According to r²SCAN+rVV10, Er(10$\bar{1}$0) (P6$_{3}$/mmc) on top of TiO$_{2}$(112) (I4$_{1}$/amd) has a shortest interfacial contact distance of 2.15 Å and an interface dipole Δ of -1.77 eV.

According to vdW-DF3-opt1, SnHf$_{3}$ in No. 223 has a theoretical band-gap energy of 0.00 eV.